Simulation summary

Calculations on a two-dimensional (2D) nanosheet of GeGaSbSe (P3m1, No. 156) (1L) with optB86b-vdW yield a formation energy of -0.13 eV per atom.